| Crystal | Space group | Functional | Unit cell volume [Å³] | Number of formula units Z | Volume per atom [Å³] |
|---|---|---|---|---|---|
| K2AgIrH6 | P-3m1 | r²SCAN-L | 150.5 | 1 | 15.05 |